Calculated properties

Calculations on Ni(001) on La2SiO5(−101) (X1 oxyorthosilicate structure) with r2SCAN+rVV10 with HSE06 band edges yield an electron barrier of 2.82 eV.

With r2SCAN+rVV10 with HSE06 band edges, we obtain for Nb3Si2 (111) [P4/mbm]/Sm2O2S (01-11) [P-3m1] (remark: this method failed a lab check: a barrier's change between two metals on one substrate; 4f levels left out) an electron barrier of 0.63 eV and a hole barrier of 3.31 eV.

Calculations on VN (100) [Fm-3m]/RbErS2 (0001) [R-3m] with r2SCAN+rVV10 with HSE06 band edges (remark: this method failed a lab check: a barrier's change between two metals on one substrate; 4f levels left out) yield an electron barrier of 2.86 eV and a hole barrier of 0.299 eV.

With r2SCAN+rVV10 with HSE06 band edges, we obtain for Pd (001)/Ca-ended CaTiO3 (010) an electron barrier of 1.67 eV.

Calculations on MoB2 (01-12) [R-3m]/InN (0001)A [P63mc], lattice match 2 with r2SCAN+rVV10 with HSE06 band edges (remark: this method failed a lab check: a barrier's change between two metals on one substrate) yield an electron barrier of -0.451 eV and a hole barrier of 1.14 eV.

Calculations on a Ni3B/ZnO (10-10) Schottky contact with r2SCAN with HSE06 band edges (remark: this method failed its lab check) yield an electron barrier of -0.05 eV and a hole barrier of 2.55 eV.

With r2SCAN+rVV10 with HSE06 band edges, we obtain for Pt (111)/PbF2 (111) an electron barrier of 3.32 eV.

With r2SCAN with HSE06 band edges, we obtain for a TaNi2/ZnTe (110) Schottky contact (remark: this method failed its lab check) an electron barrier of 1.05 eV and a hole barrier of 0.90 eV.